First-principles data

compound & space group & functional & cell volume per atom [Å³ per atom] \\
\hline
Mg2LaSi2 & P4/mmm & PET-OMAD-S (machine-learned potential) & 21.0 \\